Computed values

Calculations on CdTe (cadmium telluride) with PBE+D3(BJ) yield a unit cell volume (8 atoms) of 277.0 Å³.